KRuO3 [R-3] was studied in PBEsol+DMFT, where its maximum long-time d-shell magnetic moment in the paramagnetic phase equals 0.268 μ_B, its max. instantaneous d moment equals 1.653 μ_B and its mass enhancement m*/m equals 1.270.

hexagonal Mn3Ga was studied in PBEsol+DMFT (remark: not the ground state), where its maximum long-time d-shell magnetic moment in the paramagnetic phase equals 3.274 μ_B and its max. instantaneous d moment equals 3.500 μ_B.

CaCu6O8 [Fm-3m] was studied in PBEsol+DMFT, where its maximum long-time d-shell magnetic moment in the paramagnetic phase equals 0.379 μ_B and its max. instantaneous d moment equals 0.881 μ_B.

Pd6NiAg [P4/mmm] (uniaxially strained by +0.5% along [001]) was studied in PBEsol+DMFT, where its maximum long-time d-shell magnetic moment in the paramagnetic phase equals 0.862 μ_B and its max. instantaneous d moment equals 1.049 μ_B.

Within PBEsol+DMFT, RuGa2 [I4/mmm] is found to have a maximum long-time d-shell magnetic moment in the paramagnetic phase of 0.059 μ_B, a max. instantaneous d moment of 1.452 μ_B and a mass enhancement m*/m of 1.118.

Within PBEsol+DMFT, Sc2FeS4 [I41/amd] is found to have a maximum long-time d-shell magnetic moment in the paramagnetic phase of 3.369 μ_B and a max. instantaneous d moment of 3.442 μ_B.

Within PBEsol+DMFT, TiAgGa [P63/mmc] (+1.5% biaxial strain parallel to (0001)) is found to have a maximum long-time d-shell magnetic moment in the paramagnetic phase of 0.398 μ_B, a max. instantaneous d moment of 1.714 μ_B and a mass enhancement m*/m of 1.331.

Within PBEsol+DMFT, Sr2CoAuP2 [P-6m2] is found to have a maximum long-time d-shell magnetic moment in the paramagnetic phase of 0.956 μ_B, a max. instantaneous d moment of 1.552 μ_B and a mass enhancement m*/m of 2.301.

Ta2MnVPt4 [Cmmm] was studied in PBEsol+DMFT, where its maximum long-time d-shell magnetic moment in the paramagnetic phase equals 2.987 μ_B and its max. instantaneous d moment equals 3.280 μ_B.

Ni3Sb2 [Ibam] was studied in PBEsol+DMFT, where its maximum long-time d-shell magnetic moment in the paramagnetic phase equals 0.054 μ_B, its max. instantaneous d moment equals 0.977 μ_B and its mass enhancement m*/m equals 1.288.

Within PBEsol+DMFT, TaCoCu4 [F-43m] is found to have a maximum long-time d-shell magnetic moment in the paramagnetic phase of 0.275 μ_B, a max. instantaneous d moment of 1.486 μ_B and a mass enhancement m*/m of 1.262.

MgCo2BiO6 [R3] (at 4 GPa) was studied in PBEsol+DMFT, where its maximum long-time d-shell magnetic moment in the paramagnetic phase equals 0.285 μ_B, its max. instantaneous d moment equals 1.304 μ_B and its mass enhancement m*/m equals 1.324.

A Ni dopant on a Zn site in zinc-blende ZnSe [F-43m] (Ni doping level: 12.5%) was studied in PBEsol+DMFT, where its maximum long-time d-shell magnetic moment in the paramagnetic phase equals 0.713 μ_B and its max. instantaneous d moment equals 1.109 μ_B.

chromium diarsenide [C2/m] (uniaxially strained by +3% along [001]) was studied in PBEsol+DMFT, where its maximum long-time d-shell magnetic moment in the paramagnetic phase equals 0.389 μ_B, its max. instantaneous d moment equals 2.006 μ_B and its mass enhancement m*/m equals 1.363.

Within PBEsol+DMFT, titanium monoarsenide [P63/mmc] (uniaxially strained by +3% along [11-20]) is found to have a maximum long-time d-shell magnetic moment in the paramagnetic phase of 0.120 μ_B, a max. instantaneous d moment of 1.617 μ_B and a mass enhancement m*/m of 1.206.

Hf4RuN4 [I4/m] was studied in PBEsol+DMFT, where its maximum long-time d-shell magnetic moment in the paramagnetic phase equals 0.529 μ_B, its max. instantaneous d moment equals 1.515 μ_B and its mass enhancement m*/m equals 1.635.